Simulation summary

Task: estimate the r2SCAN result for VCo6Ga in P4/mmm.
Answer: net moment 6.73 μB/formula unit

Q: What does r²SCAN+U give for ZnNi9O10 in P-1?
A: The net moment is 2.0 μB/formula unit.

Q: What does r2SCAN give for KZnMoF6 in Pmma?
A: The net moment is 0.00 μB/formula unit.

Q: What does r2SCAN give for ThCo3 in P21/m?
A: The net moment is 0.00 μB/formula unit.

Task: estimate the LDA result for MnCo3Ga2 in P2/m (remark: another spin order may be lower).
Answer: net moment 4.31 μB/formula unit

Q: What does PBEsol give for FeBiBr in Pmn21 (remark: another spin order may be lower)?
A: The net moment is 2.15 μB/formula unit.

Task: estimate the r2SCAN result for Hf2AlGe3 in Amm2.
Answer: net moment 0.00 μB/formula unit

Task: estimate the PBE result for Bi2O(SO4)2 in C2.
Answer: net moment 0.00 μB/formula unit

Task: estimate the PBEsol result for TiNb2Co4Zn in P4/mmm.
Answer: net moment 3.69 μB/formula unit

Task: estimate the PBEsol+SOC result for Hf4Ru3Co in Pmmm.
Answer: net moment 0.63 μB/formula unit

Task: estimate the HSEsol result for RbBiHf2O6 in R3.
Answer: net moment 0.00 μB/formula unit

Q: What does r2SCAN give for La5Zn4Ge in P4/mmm?
A: The net moment is 0.00 μB/formula unit.

Task: estimate the r²SCAN+rVV10 result for K10Cd5OTe9 in C2/m.
Answer: net moment 0.00 μB/formula unit

Q: What does PBE give for BaGdSb in I4/mmm?
A: The net moment is 7.9 μB/formula unit.

Task: estimate the r²SCANh result for HgSnP2Se6 in P21.
Answer: net moment 0.00 μB/formula unit

Q: What does r2SCAN give for Co5Ga8 in P4/mmm?
A: The net moment is 0.00 μB/formula unit.

Task: estimate the r2SCAN result for TiW3 in Fm-3m.
Answer: net moment 0.00 μB/formula unit

Task: estimate the r²SCAN+rVV10 result for SrZrGeO5 in C2/c.
Answer: net moment 0.00 μB/formula unit

Q: What does r2SCAN give for MnIrPd6 in Fm-3m?
A: The net moment is 0.00 μB/formula unit.

Q: What does r2SCAN give for KAgBi3 in I4mm?
A: The net moment is 0.00 μB/formula unit.

Q: What does r2SCAN give for BaRu2B2 in Fddd?
A: The net moment is 0.00 μB/formula unit.

Task: estimate the rev-vdW-DF2 result for monoclinic sodium metathioantimonite.
Answer: net moment 0.00 μB/formula unit

Task: estimate the r2SCAN result for LiZnSbO4 in Imma.
Answer: net moment 0.00 μB/formula unit

Q: What does r²SCAN+rVV10 give for Rb2TaNiS4 in C2/c (remark: the magnetic order is undecided)?
A: The net moment is 1.00 μB/formula unit.